First-principles data

We ran PBEsol on La3LuSe6 (Pnnm) and found that its unit cell volume (40 atoms) is 1048 Å³.

We ran r2SCAN on ReCoB (Pnma, orthorhombic) and found that its cell volume V is 117.4 Å³ and its number of formula units Z is 4.

We ran r2SCAN on Na3Er2TmO6 (C2/m) and found that its volume of the conventional unit cell (24 atoms) is 319.2 Å³.

When TiS2 (P63/mmc) is calculated with LDA, the unit cell volume is 105.8 Å³ and the number of formula units Z is 2.

When Lu₂H₂TeSe (Pmc2₁, orthorhombic) is calculated with rev-vdW-DF2, the unit cell volume is 201.1 Å³ and the number of formula units Z is 2.

We ran rev-vdW-DF2 on Cl (P2₁/c, monoclinic) and found that its cell volume (4 atoms) is 106.1 Å³.

When Nb₃WC₂N₂ (P3m1, trigonal) is calculated with PBEsol, the volume of the unit cell (8 atoms) is 84.02 Å³ and the volume per atom is 10.50 Å³.

We ran SevenNet-l3i5+D3(BJ) (machine-learned potential) on CsMo₃Te₃ (P6₃/m, hexagonal) and found that its conventional cell volume is 401.3 Å³ and its number of atoms in the cell is 14.

We ran SevenNet-l3i5 (machine-learned potential) on LaZnPt4 (Cmmm) and found that its volume of the conventional unit cell (12 atoms) is 225.9 Å³.

When TiNb₂Mn₄Zn (P4/mmm, tetragonal) is calculated with r2SCAN, the unit cell volume (Z = 1) is 120.3 Å³.

We ran r2SCAN on Ti₄Co₃Ni (R-3m, rhombohedral) and found that its conventional cell volume (hexagonal axes) is 321.4 Å³ and its number of formula units Z is 3.

When Ti₂MoSn (P4/mmm, tetragonal) is calculated with PBEsol, the unit cell volume is 67.26 Å³ and the number of atoms in the cell is 4.